Pd$_{6}$Ni$_{5}$Fe (P2/m) by r2SCAN meta-GGA -> first-neighbor distance r(Ni–Pd) 2.61 Å, first-neighbor distance r(Fe–Pd) 2.62 Å